Computed values

| compound | space group | system | theory | remark | max. power factor/τ (T = 300 K) [×10¹⁰ W/(m K² s)] | max. power factor/τ (T = 600 K) [×10¹⁰ W/(m K² s)] | max. power factor/τ (T = 900 K) [×10¹⁰ W/(m K² s)] |
|---|---|---|---|---|---|---|---|
| Sr₄Ti₅Si₄O₂₂ | No. 12 | mobile holes (h⁺) | r²SCAN with spin–orbit coupling | The holes are so heavy that they may hop rather than move in bands, which the calculation assumes | 4.4 | 4.3 | 4.6 |
| barium zirconium tin oxide (Ba₂ZrSnO₆) | No. 225 | mobile holes (h⁺) | HSE06 with spin–orbit coupling | - | 35 | 62 | 76 |
| Bi(BF₄)₃ | No. 176 | mobile holes (h⁺) | r²SCAN with spin–orbit coupling | The holes are so heavy that they may hop rather than move in bands, which the calculation assumes | 6.8 | 5.1 | 3.9 |
| Ca₂P₂O₇ | No. 14 | conduction-band electrons | r²SCAN with spin–orbit coupling | - | 3.0 | 8.3 | 14 |
| spinel ZnIn₂O₄ | No. 227 | mobile holes (h⁺) | r²SCAN with spin–orbit coupling | The holes are so heavy that they may hop rather than move in bands, which the calculation assumes | 36 | 42 | 47 |
| hexagonal Li₃P | No. 194 | conduction-band electrons | HSE06 with spin–orbit coupling | - | 4.6 | 13 | 23 |
| AgHg2InS4 | Cm | electrons | HSE06 with spin–orbit coupling | - | 1.3 | 3.5 | 6.4 |
| orthorhombic AgInSe₂ | - | conduction-band electrons | HSE06 with spin–orbit coupling | - | 1.3 | 3.4 | 6.1 |
| ordered Sn₀.₈₇₅Ge₀.₁₂₅O₂ | No. 71 | mobile holes (h⁺) | HSE06 with spin–orbit coupling | - | 4.7 | 11 | 14 |
| Bi₆HfO₈(PO₄)₂ | No. 5 | mobile holes (h⁺) | HSE06 with spin–orbit coupling | - | 9.8 | 14 | 17 |
| La3AgO6 | P2/m | electrons | r²SCAN with spin–orbit coupling | - | 9.1 | 17 | 23 |
| potassium tin antimonide (KSnSb) | No. 186 | conduction-band electrons | r²SCAN with spin–orbit coupling | The undoped crystal's own electrons and holes change the coefficient by 10 μV/K or more up to 10¹⁸ per cm³ at 600 K and up to 10¹⁹ at 900 K, and the second set's often at heavier doping and lower temperature too. Those values hang on the gap, and on giving electrons and holes the same relaxation time. r2SCAN usually makes a gap too narrow. HSE06 gives these bands a gap of 0.64 eV | 17 | 47 | 84 |
| Cd₂OSe | No. 122 | conduction-band electrons | r²SCAN with spin–orbit coupling | The undoped crystal's own electrons and holes change the coefficient by 10 μV/K or more up to 10¹⁸ per cm³ at 600 K and up to 10¹⁹ at 900 K, and the second set's often at heavier doping and lower temperature too. Those values hang on the gap, and on giving electrons and holes the same relaxation time. r2SCAN usually makes a gap too narrow. HSE06 gives these bands a gap of 0.81 eV | 0.95 | 2.7 | 5.1 |
| Si2BP | I-42d | holes | HSE06 with spin–orbit coupling | - | 14 | 45 | 83 |
| PbSn3Te4 | Cmmm | holes | HSE06 with spin–orbit coupling | - | 52 | 110 | 160 |
| silver beryllium tin sulfide (Ag₂BeSnS₄) | No. 121 | conduction-band electrons | HSE06 with spin–orbit coupling | - | 4.7 | 14 | 27 |